Computed values

| Compound | Symmetry | System | Theory | Result |
|---|---|---|---|---|
| CrO2(101) on top of ZrTe2(0001) | - | - | r2SCAN+rVV10 | work per unit area to separate the interface into two free surfaces 0.34 J m⁻²; shortest interfacial contact distance 2.98 angstrom; ΔΦ (CrO2 relative to ZrTe2) 0.89 eV |
| SnCa3Te4 | P4/mmm | neutral Sn-site vacancy | r2SCAN | vacancy-induced change in total magnetic moment 0.00 Bohr magnetons |